Calculations on Si-Zr-Al-O glass (cation ratio Si:Zr:Al = 67:18:15) with r2SCAN+rVV10 (remark: a learned potential made the glass) yield a vibrational specific heat (harmonic, T = 100 K) of 0.238 J g⁻¹ K⁻¹, a vibrational specific heat (harmonic, T = 150 K) of 0.372 J g⁻¹ K⁻¹, a vibrational specific heat (harmonic, T = 200 K) of 0.484 J g⁻¹ K⁻¹, a vibrational specific heat (harmonic, T = 250 K) of 0.576 J g⁻¹ K⁻¹, a vibrational specific heat (harmonic, T = 300 K) of 0.652 J g⁻¹ K⁻¹ and a vibrational specific heat (harmonic, T = 400 K) of 0.765 J g⁻¹ K⁻¹.
With DFT (r2SCAN), we obtain for tetragonal HfMg2Sc3 in P4/mmm a mean atomic volume of 23.4 A^3/atom.
With vdW-DF3-opt1, we obtain for ZrIr2Zn in P4/mmm a softest optical mode frequency at q = 0 (negative if unstable) of 116.6 cm-1.
With r2SCAN+rVV10, we obtain for tetragonal TaTiSe in P4/nmm a B0 of 72 GPa.
Calculations on monoclinic Y4N2Se2S in C2/m with DFT (r2SCAN) yield a m* of holes at 8° from the normal to (001) of 0.47 mₑ, a hole eff. mass (b direction) of 1.2 mₑ and a m* of holes at 8° from the a-axis of 4.3 mₑ.
Calculations on an AlGaN2(100) [wurtzite (11-20)]/cubic HfO2(110) stack with r2SCAN+rVV10 with HSE06 band edges yield a band offset VBM(AlGaN2) − VBM(HfO2) of 1.62 eV and a band offset CBM(AlGaN2) − CBM(HfO2) of 0.57 eV.
Calculations on tetragonal AlMg2Y in P4/mmm with DFT (r2SCAN) yield an imaginary part of the interband dielectric function at 0.5 eV of 59, an imaginary part of the interband dielectric function at 0.75 eV of 34, an imaginary part of the interband dielectric function at 1 eV of 25, an imaginary part of the interband dielectric function at 1.25 eV of 20, an imaginary part of the interband dielectric function at 1.5 eV of 15 and an imaginary part of the interband dielectric function at 2 eV of 18.
With r2SCAN+rVV10 with HSE06 band edges, we obtain for the point defect V_Cu in tetragonal SnMgCu2Te4 in I-4 (growth environment most conducive to this defect, lattice site 2c (0, 0.5, 0.25)) a formation energy ΔEf with the Fermi level at the center of the bandgap of 0.32 eV.